## Li2PbSn2 (I4mm, #107)
r2SCAN results
ρ: 6.69 g/cm^3
atomization energy per atom: 2.69 eV/atom
N(E_F): 0.38 per eV per atom

## Ni2SnTi (P63/mmc, #194)
r2SCAN results
ρ: 8.11 g/cm^3
atomization energy per atom: 4.70 eV/atom
N(E_F): 0.795 per eV per atom
experiment: Ni2SnTi (AlCu2Mn type, Fm-3m): density = 8.35 g/cm³ (powder, X-ray density)